calcite-type AlBO3
functional: r2SCAN
isochoric thermal pressure coefficient γ_V at 300 K from r²SCAN: 3.39 MPa/K

tetragonal YCuBr4 (I41/a, No. 88)
functional: r2SCAN+rVV10
volumetric mass density: 5.06 g/cm3
cohesive energy per atom: 3.88 eV/atom

rhombohedral LiNO3 (R-3c, No. 167), (0001) in-plane biaxial strain of +1.6%
functional: PBEsol
atomic volume: 9.7 Å³ per atom

rhombohedral LuIn2AlO6 (R3, No. 146)
functional: PBEsol
remark: doubtful
harmonic mean of the directional hole effective masses: 2.749 m₀

orthorhombic LiRhTiO4 (Imma, No. 74)
functional: LDA
volumetric mass density: 5.25 g/cm3
measured: LiRhTiO4 (spinel, Fd-3m): density = 4.94 g/cm³ (X-ray)

2H-ZnS, initialized in the wurtzite phase
functional: PBE
E − E_ZB: 2.84 meV/atom

monoclinic BaPbCl4 (P21/m, No. 11)
functional: r2SCAN+rVV10
E_form: -2.24 eV/atom

triclinic BiMnO(AsO4) (P-1, No. 2)
functional: r2SCAN+U
maximum magnetic moment on an individual atom: 4.22 Bohr magnetons
μ_0M_s: 0.00 T
energy of the lowest non-ferromagnetic order relative to the ferromagnetic state: -3 meV per magnetic atom

monoclinic Ag2In2GeS6 (Cc, No. 9)
functional: DD-RSH-CAM with spin-orbit coupling
calculated energy gap: 2.54 eV
measured: band gap = 1.96 eV (monoclinic)

CsZnSb2 (I4/mmm)
functional: r2SCAN+rVV10
net magnetization: 0.00 Bohr magnetons per atom

rhombohedral CoZrBr6 (R3, No. 146)
functional: r2SCAN+U
volumetric mass density: 4.20 g/cm3
energy above the lowest-energy combination of other phases: 4 meV/atom

KCaI3 (Cmcm), (130) surface
functional: r2SCAN+rVV10
surface energy σ: 0.25 J/m²

BiSbTe3 (P2/m), sheet, 1 layer
functional: r2SCAN+rVV10+SOC
remark: doubtful: it includes the strain energy of another functional's geometry
cleavage energy: 0.30 J/m²

In2O2(CO3) (Cmcm)
functional: a calculation of effective masses (r2SCAN on HSE06's structure, without spin-orbit coupling)
avg. m_h*: 1.72 m₀
electron DOS mass: 0.33 m₀
m*_e along the lightest axis: 0.30 m₀
effective electron mass m_n* in the direction of largest mass: 0.41 m₀
energy separation to the next conduction band at the CBM: 1.27 eV
hole density-of-states effective mass: 1.80 m₀

wurtzite AlN, (0001) in-plane biaxial strain of -2%
functional: WC
conduction-band effective mass: 0.31 m₀

hexagonal Ta2CAs (P63/mmc, No. 194)
functional: r2SCAN
current spin polarization P (majority minus minority): 0.0 %

trigonal BaAlGeH (P3m1, No. 156), uniaxial [0001] strain of +1.6%, laterally clamped
functional: PBEsol
energy relative to the unstrained structure: 0.918 meV/atom
uniaxial stress (+ tensile, − compressive): 0.966 GPa

RbScSe2 (R-3m)
functional: r2SCAN
remark: without LO-TO splitting
top zone-centre optical mode: 274 cm-1

orthorhombic B2PN (Pmc21, No. 26)
functional: GFN1-xTB (tight binding)
atomic volume: 8.8 Å³ per atom

tetragonal GdOBr (P4/nmm, No. 129)
functional: r2SCAN+rVV10
exfoliation energy: 18.7 meV Å⁻²

cubic NaLiAgSn (F-43m, No. 216)
functional: PBEsol with the coupling to phonons
Sommerfeld coefficient: 4.16 mJ/(mol K²)

monoclinic Ba2CoTaSe6 (C2/m, No. 12)
functional: HSE06
calculated direct band gap: 0.76 eV

rhombohedral KRuF6 (R-3m, No. 166)
functional: r2SCAN+rVV10
maximum magnetic moment on an individual atom: 1.62 Bohr magnetons
μ_0M_s: 0.00 T
energy of the lowest non-ferromagnetic order relative to the ferromagnetic state: -3 meV per magnetic atom

Hg3UO6 (R-3)
functional: HSE06
calculated direct band gap: 3.02 eV

MgZnTe2 (P-4m2), -4.5% biaxial strain in the (001) plane
functional: HSE06
calculated energy gap: 2.53 eV

YMgCu4 (F-43m)
functional: r2SCAN, from the optical spectrum
plasma frequency of the conduction electrons: 4.64 eV

Na2TlAgF6 (R3)
functional: GLLB-SC
calculated GLLB-SC direct–fundamental gap difference: 0.04 eV

trigonal MgZnSe2 (P3m1, No. 156)
functional: PBEsol
static dielectric constant ε_0: 8.7

tetragonal ZrVC2 (P4/mmm, No. 123)
functional: r2SCAN
wavenumber of the lowest-lying optical phonon at the Brillouin zone centre (negative if imaginary): -78.57 cm-1

rhombohedral LiLaTi2O6 (R3, No. 146)
functional: PBEsol
atomic volume: 11.2 Å³ per atom

PbZnS2 (Pnma)
functional: r2SCAN
high-frequency dielectric constant ε_∞: 7.35
wavenumber of the lowest optical phonon at the Γ point: 29 cm-1
maximum zone-center phonon frequency with LO-TO splitting: 345 cm-1

rhombohedral VSiO3 (R3c, No. 161)
functional: r2SCAN+U
maximum magnetic moment on an individual atom: 2.20 Bohr magnetons
μ_0M_s: 0.00 T
energy of the lowest non-ferromagnetic order relative to the ferromagnetic state: -12 meV per magnetic atom